Calculated properties

| Compound | Space group | Method | Remark | Magnetic moment [μB/formula unit] |
|---|---|---|---|---|
| monoclinic NaCoCr2O8 | C2/m | r2SCAN | - | 0.00 |
| monoclinic CrTi2HfN4 | P2/m | LDA | another spin order may be lower | 1.04 |
| NaLaScTaO6 | Pc | LDA | - | 0.00 |
| triclinic AuSb15Si16Te48 | P1 | r²SCAN+rVV10 | - | 0.00 |
| δ3-molybdenum mononitride | - | HSEsol | - | 0.00 |
| AlTi6O3 | P63/mmc | r2SCAN | - | 0.00 |
| cubic Ba2TaReO6 | Fm-3m | r2SCAN | - | 2.0 |
| orthorhombic Eu2InSbO7 | Imma | r2SCAN | - | 12.00 |